| formula | space group | functional | lowest ω_opt(Γ) (< 0 if imaginary) [cm^-1] |
|---|---|---|---|
| SrLi2O2 | I41/amd | BEEF-vdW | -45.01 |